DFT (PBEsol) predicts that rutile vanadium(IV) oxide has a cell volume V (Z = 2) of 57.66 Å³.
MS2 gives α-dibismuth tritelluride a cell volume (hexagonal axes) of 524.4 Å³ and a number of atoms in the cell of 15.
DFT (r2SCAN) predicts that K2P4O11 [P1, triclinic] has a cell volume V (Z = 1) of 274.0 Å³.
r2SCAN+rVV10 predicts that BaMnPtO6 [P312, trigonal] has a cell volume (Z = 1) of 127.9 Å³.
DFT (r2SCAN) predicts that RbCuGeS3 [C2/c, monoclinic] has a cell volume V of 2278 Å³ and a number of atoms in the cell of 96.
DFT (r2SCAN) predicts that Ag3Sb [Pmmn] has a volume of the unit cell (Z = 2) of 155.7 Å³.
hybrid DFT (HSE06) gives Mg2Cd3Se3Te2 [R3m] a unit cell volume (hexagonal axes) of 915.2 Å³, a number of formula units Z of 3 and a volume per atom of 30.51 Å³.
r2SCAN+rVV10 gives CsRbPb2Bi2 [Imm2] a cell volume of 484.8 Å³ and a number of formula units Z of 2.
DFT (PBEsol) predicts that Pt3Au2Cu4 [C2/m, monoclinic] has a cell volume V of 250.5 Å³ and a number of formula units Z of 2.
optB86b-vdW gives W2Ru3Ag3 [Amm2, orthorhombic] a volume of the conventional unit cell (Z = 2) of 244.7 Å³.
hybrid DFT (HSE06) gives CuGePTe [R3m, rhombohedral] a unit-cell volume (hexagonal axes) of 277.3 Å³ and a number of formula units Z of 3.
HSE06+D3(BJ) gives Zr2IClBr4 [Pm, monoclinic] a unit cell volume (8 atoms) of 243.0 Å³.
DFT (PBEsol) gives Pb3Ge5 [P3m1, trigonal] a conventional cell volume of 233.8 Å³ and a number of formula units Z of 1.
DFT (PBEsol) predicts that Y3Ru4Bi [C2/m, monoclinic] has a conventional cell volume (Z = 2) of 295.8 Å³.
DFT (r2SCAN) gives Zn4MoN4 [P1, triclinic] a cell volume V of 903.6 Å³ and a number of formula units Z of 8.
DFT (PBEsol) gives MgAlGaTe4 [C2, monoclinic] a volume of the unit cell of 444.1 Å³ and a number of atoms in the cell of 14.
hybrid DFT (HSE06) predicts that SrSm2O4 [Pnma] has a volume of the unit cell of 434.8 Å³ and a number of atoms in the cell of 28.
PBE+D4 predicts that zinc-blende indium monophosphide [F-43m, cubic] has a unit cell volume of 204.4 Å³ and a number of atoms in the cell of 8.
PET-OMat-S (machine-learned potential) predicts that ReRu2 [P63/mmc] has a unit cell volume of 85.15 Å³, a number of formula units Z of 2 and a volume per atom of 14.19 Å³.
SevenNet-l3i5 (machine-learned potential) gives AgBiF4 [P4/mmm, tetragonal] a volume of the unit cell (6 atoms) of 95.76 Å³.
r2SCAN+rVV10 gives CaMg2Bi2 [P-3m1, trigonal] a unit cell volume of 148.2 Å³ and a number of formula units Z of 1.
hybrid DFT (HSE06) predicts that MgLa3O [Pm-3m, cubic] has a unit cell volume of 134.8 Å³ and a number of atoms in the cell of 5.
DFT (r2SCAN) predicts that Cr2AsO6 [P312, trigonal] has a conventional cell volume (9 atoms) of 84.87 Å³.
SevenNet-0+D3(BJ) (machine-learned potential) predicts that Ba2ZnF6 [P-3m1, trigonal] has a unit cell volume of 134.9 Å³, a number of formula units Z of 1 and a volume per atom of 14.99 Å³.